{"compound": "Gd5V2O12", "space_group": "C2, monoclinic", "method": "r2SCAN+U", "μ_0M_s [T]": 0.37}
{"compound": "CaAs", "space_group": "P-62m, hexagonal", "method": "HSE06 with spin–orbit coupling", "conductivity-to-relaxation-time ratio (undoped, a direction, 300 K) [×10¹⁸ per Ω m s]": 0.0033, "conductivity-to-relaxation-time ratio (undoped, a direction, 600 K) [×10¹⁸ per Ω m s]": 0.12, "conductivity-to-relaxation-time ratio (undoped, a direction, 900 K) [×10¹⁸ per Ω m s]": 0.54, "σc/τ (undoped, 300 K) [×10¹⁸ per Ω m s]": 0.025, "σc/τ (undoped, 600 K) [×10¹⁸ per Ω m s]": 1.0, "σc/τ (undoped, 900 K) [×10¹⁸ per Ω m s]": 4.9}
{"compound": "CuPd(110) on La2O3(0001) (A-type sesquioxide structure)", "method": "r2SCAN+rVV10 with HSE06 band edges", "n-type SBH [eV]": 2.72}
{"compound": "NbMoPt14", "space_group": "P4/mmm, tetragonal", "method": "r2SCAN meta-GGA", "mean Bader atomic volume of niobium [Å^3]": 11.2, "mean Bader atomic volume of molybdenum [Å^3]": 11.9, "mean Bader atomic volume of platinum [Å^3]": 15.9}
{"compound": "Ti3CrC4", "space_group": "Pm-3m, cubic", "system": "double counting: fixed, bands: r2scan, kelvin: 600", "method": "r2SCAN+DMFT at 600 K with a fixed double counting, paramagnetic", "gap in the paramagnetic DMFT spectral function [eV]": 0.0, "max. long-lived local moment mz (DMFT, PM phase) [Bohr magnetons]": 0.96, "largest DMFT instantaneous local moment m_inst along the spin quantisation axis [Bohr magnetons]": 2.09}
{"compound": "skutterudite Co2Ge3S3", "system": "selenium atom occupying a sulfur lattice site, 18f position, fractional coordinates 0.05, 0.45, 0.1, synthesis conditions most favouring the defect", "method": "r2SCAN with HSE06 band edges", "formation energy (charge 0, Fermi level at VBM) [eV]": 0.08}
{"compound": "V2Ru3Ir3", "space_group": "P-6m2, hexagonal", "method": "r2SCAN meta-GGA", "plasma frequency ωp [eV]": 3.96, "√⟨v_F²⟩ [×10⁵ m/s]": 2.93, "resistivity–mean free path product (ρλ) [×10⁻¹⁶ Ω m²]": 10.6, "smallest intraband plasma frequency [eV]": 3.66, "maximum plasma frequency [eV]": 4.50, "electrical resistivity times electron mean free path (ρ·λ) for transport along the best axis [×10⁻¹⁶ Ω m²]": 8.44}
{"compound": "β-Ca2SiO4", "space_group": "P21/c", "method": "an estimate of Eu²⁺'s light (r2SCAN+U ΔSCF and a learned potential's force constants)", "estimated Stokes shift of divalent europium luminescence [eV]": 0.75, "estimated Eu²⁺ emission bandwidth at 300 K [meV]": 346}
{"compound": "Sc5In2Bi", "space_group": "I4/mcm, tetragonal", "method": "r2SCAN meta-GGA", "Bi 6s orbital occupancy per atom": 1.7, "EF-referenced center of mass of the occupied Bi 6s partial DOS [eV]": -11.70, "Bi 6p orbital occupancy per atom": 3.9, "EF-referenced center of mass of the occupied Bi 6p partial DOS [eV]": -3.30}
{"compound": "PbTiO3(100) [Pm-3m] on a PbS(100) [Fm-3m] substrate", "method": "r2SCAN+rVV10", "separation work [J m⁻²]": 0.64, "shortest interatomic distance across the interface [Å]": 2.39, "interface dipole potential step ΔV [eV]": 0.49}
{"compound": "Y1.5Sc0.5O3", "space_group": "Ia-3", "system": "random alloy", "method": "r2SCAN meta-GGA", "formation energy per atom [eV per atom]": -3.84}
{"compound": "Ag7Zn5", "space_group": "C2/m", "method": "r2SCAN meta-GGA", "orbital-resolved DOS at EF for Ag 4d (eV⁻¹ per Ag atom)": 0.036, "orbital-resolved DOS at EF for Zn 3d (eV⁻¹ per Zn atom)": 0.005}